Calculated properties

According to DFT (PBEsol), LiKSe in P4/nmm has a mean linear thermal expansion coefficient at 300 K of 27.72 10⁻⁶/K, a mean Grüneisen parameter at 300 K of 1.352, a heat capacity at constant pressure at 300 K of 71.67 J/(mol K) and an entropy at 298.15 K of 101.85 J/(mol K).

At the PET-OMAD-S (machine-learned potential) level, ordered Ge$_{0.25}$Si$_{0.75}$ in P-3m1 shows an entropy at 298.15 K of 23.51 J/(mol K).

At the r2SCAN meta-GGA level, sodium tricyanomethanide (NaC4N3) in P-1 shows a vibrational entropy (50 K) of 19.2 J/(mol K), a vibrational entropy (100 K) of 56.0 J/(mol K), a vibrational entropy (200 K) of 117.6 J/(mol K), a vibrational entropy (298 K) of 165.6 J/(mol K), a vibrational entropy (600 K) of 267.2 J/(mol K) and a vibrational entropy (1000 K) of 353.6 J/(mol K).

According to r2SCAN+rVV10, wurtzite indium(III) antimonide (InSb) has an isochoric heat capacity (50 K) of 23.2 J/(mol K), an isochoric heat capacity (100 K) of 38.4 J/(mol K), an isochoric heat capacity (200 K) of 46.4 J/(mol K), an isochoric heat capacity (298 K) of 48.2 J/(mol K), an isochoric heat capacity (600 K) of 49.4 J/(mol K) and an isochoric heat capacity (1000 K) of 49.8 J/(mol K). Experimentally, InSb (F-43m) has a heat capacity of 11.82 cal/(mol K) (298 K).

At the PBEsol+DMFT level, a film with its surfaces parallel to the (100) planes of Ir$_2$YP$_2$ (approximately 8 Å thick, indexed in the ordered unit cell, with Rh on the outermost Ir sites) shows an electronic heat capacity coefficient γ of 5.550 mJ/(mol K²).

According to r2SCAN+rVV10, harmonic, BeSO4 in R-3 has a ratio of the lowest phonon gap's upper edge to its lower (1 if there is no gap) by r2SCAN of 1.38, a zero-point energy by r2SCAN of 111.4 meV per atom and a vibrational entropy at 298 K by r2SCAN of 75.0 J/(mol K). In the lab, BeSO4 (α, tetragonal, I-4) shows a standard entropy of 77.9 J/(mol K) (298 K).

According to r2SCAN meta-GGA, Pd$_5$CrTe in P4/mmm has an energy above hull of 18 meV/atom, a cohesive energy of 3.97 eV/atom, a states at Fermi level of 0.68 per eV per atom, an unenhanced Sommerfeld coefficient of 11.27 mJ/(mol K²), a density of 10.01 g/cm³ and a formation energy with spin-orbit coupling of -0.214 eV/atom.

At the r2SCAN meta-GGA level, AuSc6Se3S2 in C2/m shows an energy above hull of 46 meV/atom, a cohesive energy of 5.17 eV/atom, a states at Fermi level of 0.41 per eV per atom, an unenhanced Sommerfeld coefficient of 11.5 mJ/(mol K²), a density of 5.38 g/cm³ and a formation energy with spin-orbit coupling of -1.761 eV/atom.

At the r2SCAN meta-GGA level, GaIn$_5$Sc$_6$ in Cmmm shows an energy above hull of 22 meV/atom, a cohesive energy of 3.81 eV/atom, a states at Fermi level of 0.56 per eV per atom, an unenhanced Sommerfeld coefficient of 15.7 mJ/(mol K²) and a density of 5.83 g/cm³.

According to r2SCAN+rVV10, WNb$_2$S$_6$ in C2/m has an energy above hull of 113 meV/atom, a cohesive energy of 5.50 eV/atom, a states at Fermi level of 0.34 per eV per atom, an unenhanced Sommerfeld coefficient of 7.11 mJ/(mol K²), a density of 5.33 g/cm³ and a formation energy with spin-orbit coupling of -1.003 eV/atom.

At the r2SCAN+rVV10 level, Si–C glass (56 at.% Si and 44 at.% C, 2.342 g/cm3) (remark: a learned potential made the glass) shows a vibrational entropy at 300 K of 1.53 k_B per atom and a zero-point energy of 90.4 meV/atom.

At the r2SCAN+rVV10 level, CuAlSnSe4 in I-4 shows a vibrational entropy (50 K) of 36.4 J/(mol K), a vibrational entropy (100 K) of 97.3 J/(mol K), a vibrational entropy (200 K) of 189.7 J/(mol K), a vibrational entropy (298 K) of 252.7 J/(mol K), a vibrational entropy (600 K) of 370.3 J/(mol K) and a vibrational entropy (1000 K) of 458.5 J/(mol K).

According to r2SCAN meta-GGA, Ga$_7$PtCa$_2$ in P-4m2 has an energy above hull of 39 meV/atom, a cohesive energy of 3.52 eV/atom, a states at Fermi level of 0.29 per eV per atom, an unenhanced Sommerfeld coefficient of 6.8 mJ/(mol K²), a density of 6.59 g/cm³ and a formation energy with spin-orbit coupling of -0.542 eV/atom.

According to PBEsol+DMFT, SrIrFeB2 in I-4m2 has an electronic heat capacity coefficient γ of 15.510 mJ/(mol K²).

At the r2SCAN meta-GGA level, Ag$_5$LiCl$_8$ in I-4 shows an energy above hull of 27 meV/atom, a cohesive energy of 2.68 eV/atom, a states at Fermi level of 0.63 per eV per atom, an unenhanced Sommerfeld coefficient of 20.6 mJ/(mol K²) and a density of 4.45 g/cm³.

According to r2SCAN meta-GGA, Ho2Ti2O7 in Fd-3m has a vibrational entropy (50 K) of 30 J/(mol K), a vibrational entropy (100 K) of 75 J/(mol K), a vibrational entropy (200 K) of 166 J/(mol K), a vibrational entropy (298 K) of 243 J/(mol K), a vibrational entropy (600 K) of 409 J/(mol K) and a vibrational entropy (1000 K) of 543 J/(mol K).